PET-OMat-S (machine-learned potential) predicts that rhombohedral sodium cyanide (space group R3m) has a unit cell volume (hexagonal axes) of 152.1 Å³ and a number of formula units Z of 3.